Simulation summary

| Formula | Space group | Theory | Compression modulus [GPa] |
|---|---|---|---|
| LaPdGa | Pnma | r²SCAN | 84 |
| rhombohedral ordered Ta$_{0.75}$Nb$_{0.25}$S$_{2}$ | R$\bar{3}$m | r²SCAN+rVV10 | 47 |
| orthorhombic Al$_{2}$Fe$_{3}$Si$_{4}$ | Cmcm | r²SCAN | 191 |
| orthorhombic WTa$_{2}$B$_{4}$ | Imm2 | GGA-PBEsol | 328 |
| rhombohedral HgCd$_{4}$STe$_{4}$ | R3m | GGA-PBEsol | 44 |
| Y4Cu3WO12 | P21212 | r²SCAN+U | 136 |
| trigonal Pd$_{2}$LaCaAs$_{2}$ | P$\bar{3}$m1 | r²SCAN | 85 |
| rhombohedral ordered Hg$_{0.5}$Cd$_{0.5}$Se | R3m | r²SCAN+rVV10 | 54 |